{"formula": "Al5GaP4As2", "sg": "No. 8", "xc": "PBEsol", "cell volume [Å³]": 508.9, "number of atoms in the cell": 24}
{"formula": "BiSbSe2Te", "sg": "No. 160", "xc": "SevenNet-0+D3(BJ) (machine-learned potential)", "unit cell volume (hexagonal axes) [Å³]": 433.4, "number of atoms in the cell": 15}